Formula & Symmetry & Case & Functional & Remark & top zone-centre optical mode [cm^-1] \\
\hline
FeRh2Ga3 & P4/mmm & - & HSE06 & without LO-TO splitting & 281 \\
B2Ga2Al3P7 & R3m & at the lattice parameters of B2Ga2Al3As7 & r²SCAN & without LO-TO splitting & 653 \\